crystal & space group & theory & remark & magnetic moment [μB per formula unit] \\
\hline
RaCa$_2$O$_3$ & #164 & r2SCAN meta-GGA & - & 0.00 \\
FeIn$_5$ & #140 & HSE06 hybrid DFT & another spin order may be lower & 2.85 \\